Simulation summary

Formula; Space group; Functional; Kurtz–Perry effective second-harmonic generation coefficient dKP [pm/V]; Maximum SHG coefficient d for parallel pump and harmonic polarizations [pm/V]; Miller's ratio [pm/V]
CaLaGa3O7; Cmm2, no. 35; r²SCAN; 0.20; 0.33; 0.013
hexagonal K2GeF6; P63mc, no. 186; r²SCAN; 0.07; 0.08; 0.072